DFT results

Calculations on LaIrNi₂ [R3m, No. 160] with PBEsol+DMFT yield a Sommerfeld coefficient γ of 9.472 mJ/(mol K²).
With PBEsol+DMFT, we obtain for RhSn2 [Fm-3m] a Sommerfeld coefficient γ of 2.736 mJ/(mol K²).